DFT results

| compound | space group | functional | result |
|---|---|---|---|
| Ru4Rh5 | I4/mmm | r²SCAN | DOS(E_F) 0.90 per eV per atom |
| SrPd2Sb | R-3m | r²SCAN | Pd 4d electron count per atom (filled states) 9.5; centroid of the occupied Pd 4d PDOS (E_F = 0) -2.94 eV; Sb 5s electron count per atom (filled states) 1.6; centroid of the occupied Sb 5s PDOS (E_F = 0) -9.99 eV; Sb 5p electron count per atom (filled states) 3.9; centroid of the occupied Sb 5p PDOS (E_F = 0) -3.23 eV |
| Rb2KPaS4 | P2/m | r2SCAN+rVV10 | electric field gradient V_zz at K -2.00 ×10²¹ V/m²; EFG asymmetry parameter η at the K site 0.83; absolute value of eQV_zz/h at the potassium nucleus 2.91 MHz; highest nuclear quadrupole resonance frequency of potassium 1.61 MHz; electric field gradient V_zz at Pa 30.5 ×10²¹ V/m²; EFG asymmetry parameter η at the Pa site 0.89 |
| LaPt4Si12 | Im-3 | r²SCAN | d_NN(Si–Si) 2.37 Å; Pt–Si nearest-neighbor distance 2.44 Å; La–Si nearest-neighbor distance 3.25 Å |
| Hf4NiIr3 | I4/mmm | r²SCAN | imaginary part of the interband dielectric function at 3 eV 10; imaginary part of the interband dielectric function at 5 eV 13 |
| Bi7ScGe8Te20 | P3m1 | r2SCAN+D4 | E_f -0.2 eV/atom |
| Ni5Pt7 | Pmmm | r²SCAN | total DOS at the Fermi energy calculated with SOC 1.01 per eV per atom; E_coh with spin-orbit coupling 4.95 eV/atom |
| Ba2HfO4 | I4/mmm | PET-OMAD-S (machine-learned potential) | cell volume per atom 16 Å³ per atom |